Simulation summary

MACE-MPA-0 (machine-learned potential) predicts that Pb₂Cd₃SeTe₄ (space group I4mm) has a volume of the conventional unit cell (20 atoms) of 619.4 Å³. rev-vdW-DF2 gives Li₂GeCl₄ (space group I4/mmm) a unit-cell volume (Z = 2) of 351.0 Å³ and a volume per atom of 25.07 Å³. r2SCAN+D3 gives Ba₃InS₄Cl (space group I4/mcm) a conventional cell volume of 1004 Å³ and a number of atoms in the cell of 36. DFT-PBEsol gives MoTiSi₂ (space group R3̄m) a conventional cell volume (hexagonal axes) of 186.8 Å³ and a number of formula units Z of 3. DFT-PBEsol gives SrAl₂HfO₆ (space group Imm2) a unit cell volume of 205.5 Å³, a number of atoms in the cell of 20 and a volume per atom of 10.27 Å³. r2SCAN+rVV10 predicts that Bi2Sn3Te6 (space group R-3m) has a cell volume (hexagonal axes, 33 atoms) of 1096 Å³ and a volume per atom of 33.20 Å³. DFT-PBEsol gives VPd4Au3 (space group Fmmm) a unit cell volume of 487.6 Å³ and a number of atoms in the cell of 32. MACE-MPA-0 (machine-learned potential) predicts that BaSr2CaMg4Co4Ga8 (space group I4/mmm) has a unit cell volume (40 atoms) of 851.4 Å³. AM05 gives Mn₂FeIn (space group P4/mmm) a cell volume of 54.61 Å³ and a number of atoms in the cell of 4. DFT-PBEsol predicts that WMg₆ (space group Fm3̄m) has a volume of the unit cell (28 atoms) of 603.6 Å³. LAK predicts that Cs2AgBiBr6 (space group Fm-3m) has a volume of the unit cell of 1505 Å³ and a number of atoms in the cell of 40. DFT-r2SCAN gives Nb₃Sb (space group Pm3̄n) a unit-cell volume (Z = 2) of 147.0 Å³.